First-principles data

[r²SCAN] AlZn5Ca6 in No. 65: second-order elastic constant C44 = 35.1 GPa, second-order elastic constant C55 = 38.5 GPa, second-order elastic constant C66 = 13.8 GPa